DFT results

We ran SevenNet-0 (machine-learned potential) on Au3Ag5 (space group Pm) and found that its unit cell volume (8 atoms) is 144.7 Å³. When BiSbSe3 (space group P2_1/m) is calculated with DFT-PBEsol, the unit cell volume is 292.9 Å³ and the number of atoms in the cell is 10. When SiH4 (space group I-43m) is calculated with DFT (LDA), the unit cell volume (10 atoms) is 108.8 Å³. We ran DFT-PBEsol on HgCu2SiSe2Te2 (space group Aem2) and found that its unit cell volume (32 atoms) is 793.6 Å³.